Simulation summary

## BaSc2Sn2O (P4/mmm)
r2SCAN results
electric field gradient (EFG) Vzz at barium nuclei: 1.32 ×10²¹ V/m²
EFG asymmetry (Ba): 0.00
Ba quadrupolar coupling constant CQ (absolute value): 7.51 MHz
highest nuclear quadrupole resonance frequency of barium: 3.75 MHz
electric field gradient (EFG) Vzz at scandium nuclei: -1.20 ×10²¹ V/m²
EFG asymmetry (Sc): 0.93

## orthorhombic AuInLa₂Te₅ (Cmc2₁, orthorhombic)
r2SCAN+rVV10 results
electric field gradient (EFG) Vzz at indium nuclei: -4.33 ×10²¹ V/m²
EFG asymmetry (In): 0.55
In quadrupolar coupling constant CQ (absolute value): 80.9 MHz
highest nuclear quadrupole resonance frequency of indium: 13.2 MHz

## MgMn2RuC (P4/mmm)
r2SCAN results
electric field gradient (EFG) Vzz at magnesium nuclei: 0.65 ×10²¹ V/m²
EFG asymmetry (Mg): 0.00
Mg quadrupolar coupling constant CQ (absolute value): 3.11 MHz
highest nuclear quadrupole resonance frequency of magnesium: 0.933 MHz
electric field gradient (EFG) Vzz at manganese nuclei: -8.83 ×10²¹ V/m²
EFG asymmetry (Mn): 0.70

## orthorhombic ORb₄Te (Cmcm, orthorhombic)
r2SCAN+rVV10 results
electric field gradient (EFG) Vzz at oxygen nuclei: 2.01 ×10²¹ V/m²
EFG asymmetry (O): 0.67
O quadrupolar coupling constant CQ (absolute value): 1.24 MHz
highest nuclear quadrupole resonance frequency of oxygen: 0.347 MHz
electric field gradient (EFG) Vzz at tellurium nuclei: -3.49 ×10²¹ V/m²
EFG asymmetry (Te): 0.90

## orthorhombic F₂Ni₂O₃Se (Pnma, orthorhombic)
r2SCAN+U results
electric field gradient (EFG) Vzz at nickel nuclei: -1.95 ×10²¹ V/m²
EFG asymmetry (Ni): 0.26
Ni quadrupolar coupling constant CQ (absolute value): 7.63 MHz
highest nuclear quadrupole resonance frequency of nickel: 3.86 MHz
electric field gradient (EFG) Vzz at selenium nuclei: -37.0 ×10²¹ V/m²
EFG asymmetry (Se): 0.05

## trigonal Cl₆InKMg (P3̄1c, trigonal)
r2SCAN+rVV10 results
electric field gradient (EFG) Vzz at potassium nuclei: -0.82 ×10²¹ V/m²
EFG asymmetry (K): 0.00
K quadrupolar coupling constant CQ (absolute value): 1.20 MHz
highest nuclear quadrupole resonance frequency of potassium: 0.598 MHz
electric field gradient (EFG) Vzz at magnesium nuclei: 0.022 ×10²¹ V/m²
EFG asymmetry (Mg): 0.00

## orthorhombic GdISe (Pmmn, orthorhombic)
r2SCAN+rVV10 results
electric field gradient (EFG) Vzz at iodine nuclei: -11.7 ×10²¹ V/m²
EFG asymmetry (I): 0.21
I quadrupolar coupling constant CQ (absolute value): 195 MHz
highest nuclear quadrupole resonance frequency of iodine: 58.1 MHz

## orthorhombic Nb₂SbZr (Cmcm, orthorhombic)
r2SCAN results
electric field gradient (EFG) Vzz at zirconium nuclei: -5.39 ×10²¹ V/m²
EFG asymmetry (Zr): 0.58
Zr quadrupolar coupling constant CQ (absolute value): 23.0 MHz
highest nuclear quadrupole resonance frequency of zirconium: 6.51 MHz
electric field gradient (EFG) Vzz at antimony nuclei: -1.32 ×10²¹ V/m²
EFG asymmetry (Sb): 0.89

## orthorhombic CoIrRuTa (Pmmm, orthorhombic)
r2SCAN results
electric field gradient (EFG) Vzz at tantalum nuclei: -3.30 ×10²¹ V/m²
Ta quadrupolar coupling constant CQ (absolute value): 253 MHz
highest nuclear quadrupole resonance frequency of tantalum: 51.8 MHz
electric field gradient (EFG) Vzz at cobalt nuclei: -2.31 ×10²¹ V/m²

## Y11Zn4Al9 (Cmmm)
r2SCAN results
electric field gradient (EFG) Vzz at zinc nuclei: -0.58 ×10²¹ V/m²
EFG asymmetry (Zn): 0.95
Zn quadrupolar coupling constant CQ (absolute value): 1.72 MHz
highest nuclear quadrupole resonance frequency of zinc: 0.459 MHz

## KCaBr3 (Pnma)
r2SCAN+rVV10 results
electric field gradient (EFG) Vzz at potassium nuclei: -0.75 ×10²¹ V/m²
EFG asymmetry (K): 0.47
K quadrupolar coupling constant CQ (absolute value): 1.10 MHz
highest nuclear quadrupole resonance frequency of potassium: 0.567 MHz
electric field gradient (EFG) Vzz at calcium nuclei: 0.34 ×10²¹ V/m²
EFG asymmetry (Ca): 0.21

## tetragonal AgGaO₄Zn₂ (I4̄2m, tetragonal)
r2SCAN results
electric field gradient (EFG) Vzz at gallium nuclei: -4.40 ×10²¹ V/m²
EFG asymmetry (Ga): 0.00
Ga quadrupolar coupling constant CQ (absolute value): 18.2 MHz
highest nuclear quadrupole resonance frequency of gallium: 9.09 MHz
electric field gradient (EFG) Vzz at oxygen nuclei: -4.59 ×10²¹ V/m²
EFG asymmetry (O): 0.29

## Ti2Ni2GaBi (I-42d)
r2SCAN results
electric field gradient (EFG) Vzz at bismuth nuclei: 8.39 ×10²¹ V/m²
EFG asymmetry (Bi): 0.00
Bi quadrupolar coupling constant CQ (absolute value): 85.6 MHz
highest nuclear quadrupole resonance frequency of bismuth: 14.3 MHz

## rhombohedral Br₆IrK₂Tl (R3̄, rhombohedral)
r2SCAN+rVV10 results
electric field gradient (EFG) Vzz at bromine nuclei: 40.3 ×10²¹ V/m²
EFG asymmetry (Br): 0.01
Br quadrupolar coupling constant CQ (absolute value): 301 MHz
highest nuclear quadrupole resonance frequency of bromine: 151 MHz

## C27H26O5S (P1)
r2SCAN+rVV10 results
electric field gradient (EFG) Vzz at sulfur nuclei: -26.3 ×10²¹ V/m²
EFG asymmetry (S): 0.59
S quadrupolar coupling constant CQ (absolute value): 44.1 MHz
highest nuclear quadrupole resonance frequency of sulfur: 23.3 MHz

## orthorhombic Au₅GaLa₆ (Immm, orthorhombic)
r2SCAN results
electric field gradient (EFG) Vzz at gallium nuclei: 2.33 ×10²¹ V/m²
EFG asymmetry (Ga): 0.53
Ga quadrupolar coupling constant CQ (absolute value): 9.64 MHz
highest nuclear quadrupole resonance frequency of gallium: 5.04 MHz

## Tl2SrCrCl6 (P-1)
r2SCAN+U+rVV10 results
electric field gradient (EFG) Vzz at thallium nuclei: 2.64 ×10²¹ V/m²
EFG asymmetry (Tl): 0.63
electric field gradient (EFG) Vzz at strontium nuclei: -2.36 ×10²¹ V/m²
EFG asymmetry (Sr): 0.45
Sr quadrupolar coupling constant CQ (absolute value): 17.4 MHz
highest nuclear quadrupole resonance frequency of strontium: 2.85 MHz

## NbRu6Al5 (Cmmm)
r2SCAN results
electric field gradient (EFG) Vzz at niobium nuclei: 0.27 ×10²¹ V/m²
EFG asymmetry (Nb): 0.88
Nb quadrupolar coupling constant CQ (absolute value): 2.08 MHz
highest nuclear quadrupole resonance frequency of niobium: 0.324 MHz

## monoclinic NaPaTe₄Tl₂ (P2/m, monoclinic)
r2SCAN+rVV10 results
electric field gradient (EFG) Vzz at sodium nuclei: -0.132 ×10²¹ V/m²
EFG asymmetry (Na): 0.76
Na quadrupolar coupling constant CQ (absolute value): 0.332 MHz
highest nuclear quadrupole resonance frequency of sodium: 0.182 MHz

## NbCo4In (F-43m)
r2SCAN results
electric field gradient (EFG) Vzz at niobium nuclei: 0.00 ×10²¹ V/m²
electric field gradient (EFG) Vzz at cobalt nuclei: -4.85 ×10²¹ V/m²
EFG asymmetry (Co): 0.00
Co quadrupolar coupling constant CQ (absolute value): 49.3 MHz
highest nuclear quadrupole resonance frequency of cobalt: 10.6 MHz
electric field gradient (EFG) Vzz at indium nuclei: 0.00 ×10²¹ V/m²

## Cl₈N₄P₄ (K form)
r2SCAN+rVV10 results
electric field gradient (EFG) Vzz at phosphorus nuclei: -5.65 ×10²¹ V/m²
EFG asymmetry (P): 0.88
electric field gradient (EFG) Vzz at nitrogen nuclei: 6.25 ×10²¹ V/m²
EFG asymmetry (N): 0.31
N quadrupolar coupling constant CQ (absolute value): 3.09 MHz
highest nuclear quadrupole resonance frequency of nitrogen: 2.56 MHz

## monoclinic InS₃Y (P2₁/m, monoclinic)
r2SCAN+rVV10 results
electric field gradient (EFG) Vzz at yttrium nuclei: 3.95 ×10²¹ V/m²
EFG asymmetry (Y): 0.38
electric field gradient (EFG) Vzz at indium nuclei: 11.6 ×10²¹ V/m²
EFG asymmetry (In): 0.70
In quadrupolar coupling constant CQ (absolute value): 216 MHz
highest nuclear quadrupole resonance frequency of indium: 34.6 MHz

## rhombohedral MgO₈Pt₃ (R3̄m, rhombohedral)
r2SCAN+rVV10 results
electric field gradient (EFG) Vzz at magnesium nuclei: 1.00 ×10²¹ V/m²
EFG asymmetry (Mg): 0.00
Mg quadrupolar coupling constant CQ (absolute value): 4.82 MHz
highest nuclear quadrupole resonance frequency of magnesium: 1.45 MHz

## tetragonal Cl₄Fr₂I₂Pd (I4/mmm, tetragonal)
r2SCAN+rVV10 results
electric field gradient (EFG) Vzz at francium nuclei: 9.21 ×10²¹ V/m²
EFG asymmetry (Fr): 0.00
electric field gradient (EFG) Vzz at iodine nuclei: 123 ×10²¹ V/m²
EFG asymmetry (I): 0.00
I quadrupolar coupling constant CQ (absolute value): 2050 MHz
highest nuclear quadrupole resonance frequency of iodine: 615 MHz